First-principles data

Within r2SCAN+rVV10, the neutral N vacancy in Ba3N (P63/mcm, no. 193) (N-rich) is found to have an E_form of 2.42 eV.

Within r2SCAN+rVV10, Tl2CaBr8 (C2/m, no. 12) is found to have a formation energy from the elements of -1.00 eV per atom.